Y2Pd (space group Pnma), (010) surface, ending in Y2Pd over Y2Pd by DFT-r2SCAN => surface energy σ 1.10 J/m^2
MgSc5Ni6 (space group Immm) by DFT-r2SCAN => computed VBM–CBM gap 0.00 eV
Cd$_{2}$SeS (space group P3m1, trigonal) by DFT-r2SCAN => computed VBM–CBM gap 1.21 eV
Au (gold) (space group Fm$\bar{3}$m, cubic), (111)-plane biaxial strain: -3% by DFT (LDA) => DOS within ~0.2 eV of E$_{F}$ 0.274 states/eV per atom, average Fermi velocity 13.74 10⁵ m/s, isotropically averaged Drude plasma energy 9.150 eV, bare in-plane plasma frequency ω$_{p}$,ab 9.251 eV, bare c-axis plasma frequency ω$_{p}$,c 8.945 eV, ρ × λ (directional average) 8.149 10⁻¹⁶ Ω m²; vs experiment: unstrained Au (Fm-3m): plasma energy 9 eV, plasma energy 9.02 eV (Drude fit to measurements, epsilon infinity taken as 1), plasma energy 8.89 eV (Drude fit to optical data)